formula & symmetry & method & result \\
\hline
monoclinic Na2MnUN4 & P2/m & DFT-r2SCAN & distance between the nearest manganese and nitrogen atoms 2.01 Å; distance between the nearest uranium and nitrogen atoms 2.10 Å; distance between the nearest sodium and nitrogen atoms 2.46 Å \\
triclinic C10H10Cl2N2OS & P-1 & r2SCAN+rVV10 & distance between the nearest carbon and chlorine atoms 1.73 Å \\
SrY3Mg4 & P4/mmm & DFT-r2SCAN & distance between the nearest yttrium and magnesium atoms 3.31 Å; distance between the nearest strontium and magnesium atoms 3.45 Å \\
tetragonal HfTi3Cu2 & P4mm & DFT-r2SCAN & distance between the nearest titanium and copper atoms 2.65 Å; distance between the nearest hafnium and copper atoms 2.86 Å \\
tetragonal Cu4Zn5 & I4/mmm & DFT-r2SCAN & smallest copper–copper separation d_min 2.54 Å; distance between the nearest copper and zinc atoms 2.55 Å \\
cubic Ni2PtSn & Fm-3m & DFT-r2SCAN & distance between the nearest nickel and platinum atoms 2.62 Å; distance between the nearest nickel and tin atoms 2.62 Å \\
Ba5In9 & Cmcm & DFT-r2SCAN & smallest indium–indium separation d_min 3.03 Å; distance between the nearest barium and indium atoms 3.54 Å \\
tetragonal BaLaMg2Ru & P4/mmm & DFT-r2SCAN & distance between the nearest lanthanum and ruthenium atoms 2.55 Å; distance between the nearest magnesium and ruthenium atoms 2.72 Å; distance between the nearest barium and magnesium atoms 3.73 Å \\
orthorhombic SnCO3 (stannous carbonate) & Pnma & r2SCAN+rVV10 & distance between the nearest carbon and oxygen atoms 1.28 Å; distance between the nearest tin and oxygen atoms 2.22 Å \\
eta-Mo4Ni2C & - & DFT-r2SCAN & distance between the nearest molybdenum and carbon atoms 2.12 Å; distance between the nearest molybdenum and nickel atoms 2.43 Å \\
triclinic Sr4ZrN4 & P-1 & DFT-r2SCAN & distance between the nearest zirconium and nitrogen atoms 2.09 Å; distance between the nearest strontium and nitrogen atoms 2.56 Å \\
monoclinic InNbCl6 & C2/m & r2SCAN+rVV10 & distance between the nearest niobium and chlorine atoms 2.36 Å; distance between the nearest indium and chlorine atoms 3.35 Å \\
triclinic C19H14Cl2N2O & P-1 & r2SCAN+rVV10 & distance between the nearest carbon and chlorine atoms 1.73 Å \\
orthorhombic MoNiRh2 & Pmmn & DFT-r2SCAN & distance between the nearest molybdenum and rhodium atoms 2.60 Å; distance between the nearest nickel and rhodium atoms 2.61 Å \\
Fr2KI3 & P-3m1 & r2SCAN+rVV10 & distance between the nearest potassium and iodine atoms 3.57 Å; distance between the nearest francium and iodine atoms 3.88 Å \\
trigonal Mg2Zr7 & P-31m & DFT-r2SCAN & smallest zirconium–zirconium separation d_min 3.13 Å; distance between the nearest magnesium and zirconium atoms 3.22 Å \\
Sr2Pd3ZnSn4 & P-4m2 & DFT-r2SCAN & distance between the nearest palladium and tin atoms 2.67 Å; distance between the nearest zinc and tin atoms 2.71 Å; distance between the nearest strontium and tin atoms 3.49 Å \\
tetragonal Sr2Pd3Sn4Ge & P-4m2 & DFT-r2SCAN & distance between the nearest palladium and tin atoms 2.63 Å; distance between the nearest tin and germanium atoms 2.76 Å; distance between the nearest strontium and tin atoms 3.50 Å \\
tetragonal SrAgO2 & P4/mmm & DFT-r2SCAN & distance between the nearest silver and oxygen atoms 2.10 Å; distance between the nearest strontium and oxygen atoms 2.69 Å \\
tetragonal BaAg2GaGe & P4/nmm & DFT-r2SCAN & distance between the nearest silver and germanium atoms 2.67 Å; distance between the nearest silver and gallium atoms 2.69 Å; distance between the nearest barium and germanium atoms 3.49 Å \\
orthorhombic Ca3Au4Zn4 & Immm & DFT-r2SCAN & distance between the nearest gold and zinc atoms 2.53 Å; distance between the nearest calcium and gold atoms 3.17 Å \\
tetragonal TlInGa2I8 & I-4m2 & r2SCAN+rVV10 & distance between the nearest gallium and iodine atoms 2.56 Å; distance between the nearest indium and iodine atoms 3.46 Å; distance between the nearest thallium and iodine atoms 3.48 Å \\
orthorhombic In2Cr2F7 & Cmmm & r2SCAN+U+rVV10 & distance between the nearest chromium and fluorine atoms 2.06 Å; distance between the nearest indium and fluorine atoms 2.22 Å \\
TbMnO3 & Pnma & r2SCAN+U & distance between the nearest manganese and oxygen atoms 1.91 Å; distance between the nearest terbium and oxygen atoms 2.26 Å \\
orthorhombic Y2RuB6 & Pbam & DFT-r2SCAN & smallest boron–boron separation d_min 1.72 Å; distance between the nearest ruthenium and boron atoms 2.34 Å; distance between the nearest yttrium and boron atoms 2.60 Å \\
trigonal Y3ScC2Te2 & P3m1 & DFT-r2SCAN & distance between the nearest scandium and carbon atoms 2.49 Å; distance between the nearest yttrium and carbon atoms 2.54 Å; distance between the nearest scandium and tellurium atoms 2.96 Å; distance between the nearest yttrium and tellurium atoms 3.11 Å \\
KCuFeCl5 & C2/c & r2SCAN+U+rVV10 & distance between the nearest iron and chlorine atoms 2.27 Å; distance between the nearest copper and chlorine atoms 2.28 Å; distance between the nearest potassium and chlorine atoms 3.12 Å \\
orthorhombic Fe2NiB & Pnma & DFT-r2SCAN & distance between the nearest nickel and boron atoms 2.00 Å; distance between the nearest iron and boron atoms 2.10 Å \\
tetragonal BaPtCuSb2 & P4/nmm & DFT-r2SCAN & distance between the nearest platinum and antimony atoms 2.70 Å; distance between the nearest copper and antimony atoms 2.73 Å; distance between the nearest barium and copper atoms 3.52 Å \\
monoclinic NaVSe2F2 & P21 & DFT-r2SCAN & distance between the nearest vanadium and fluorine atoms 1.81 Å; distance between the nearest sodium and fluorine atoms 2.26 Å; distance between the nearest vanadium and selenium atoms 2.47 Å \\
cubic copper oxoselenite & - & DFT-r2SCAN & distance between the nearest selenium and oxygen atoms 1.71 Å; distance between the nearest copper and oxygen atoms 1.90 Å \\
orthorhombic Rb4Au2AsP & Amm2 & r2SCAN+rVV10 & distance between the nearest gold and phosphorus atoms 2.39 Å; distance between the nearest gold and arsenic atoms 2.51 Å; distance between the nearest rubidium and phosphorus atoms 3.45 Å; distance between the nearest rubidium and arsenic atoms 3.46 Å \\